When Au(111) [Fm3̄m] on XeIF₇(001) [I4/m], coincidence cell 2 is calculated with r2SCAN+rVV10, the minimum interfacial distance is 2.72 Å and the dipole potential step across the interface is -0.997 eV.
We ran r2SCAN+rVV10 on TaSb₂(101̄) [C2/m] on Ba₅Sb₄(001) [Cmce] and found that its minimum interfacial distance is 3.16 Å and its dipole potential step across the interface is 2.44 eV.
When Y₂C(0001) [R3̄m] on KTbS₂(0001) [R3̄m], coincidence cell 2 is calculated with r2SCAN+rVV10, the minimum interfacial distance is 4.31 Å and the dipole potential step across the interface is 2.02 eV.
We ran r2SCAN+rVV10 on P4/mmm NbRu(101) on I-42d AgInTe2(110) and found that its minimum interfacial distance is 2.63 Å and its dipole potential step across the interface is 0.00 eV.